DFT results

- BaPdSi$_3$ (I4mm, No. 107): DFT (r2SCAN) electron–phonon coupling constant λ 0.59, relative contribution of the three lowest phonon branches to λ 25 %, critical temperature for superconductivity 3.1 K, anisotropic superconducting transition temperature 3.3 K, McMillan T$_c$ 3.5 K, superconducting transition temperature from the Allen–Dynes formula 3.6 K
- Li$_3$Al$_2$ (R$\bar{3}$m, No. 166): DFT (r2SCAN) electron–phonon coupling constant λ 0.28, relative contribution of the three lowest phonon branches to λ 39 %, critical temperature for superconductivity 0.00 K, anisotropic superconducting transition temperature 0.00 K, electronic heat capacity coefficient renormalised by electron-phonon coupling 2.8 mJ/(K² mol of formula units), DOS at E$_F$ summed over both spin channels 0.18 per eV per atom